DFT-r2SCAN run on Fe2Ni9Pd (P4/mmm) finished: magnetic moment per formula unit = 12.99 μB
r²SCANh run on Na2GeO3 (sodium germanate) (No. 12) finished: magnetic moment per formula unit = 0.00 μB
DFT-r2SCAN run on Nb3Co8Al (No. 156) finished: magnetic moment per formula unit = 13.56 μB
DFT-r2SCAN run on MgNiPdIn (No. 216) finished: magnetic moment per formula unit = 0.00 μB
DFT-r2SCAN run on V8O (No. 136) finished: magnetic moment per formula unit = 0.00 μB
DFT-r2SCAN run on Ba2Cu(AsO4)2 (C2/m) finished: magnetic moment per formula unit = 0.00 μB
r²SCAN+rVV10 run on Ba3Y4O9 (R32) finished: magnetic moment per formula unit = 0.00 μB
DFT-PBE run on Ba2PdCd (No. 38) finished: magnetic moment per formula unit = 0.00 μB